Computed values

At the r2SCAN level, cubic ordered Mg0.75Zn0.25Te (P-43m) shows a bandgap (r2SCAN, SOC not included) of 2.44 eV.
According to r2SCAN, rhombohedral Cs4H6Sr (R-3c) has a bandgap (r2SCAN, SOC not included) of 3.40 eV.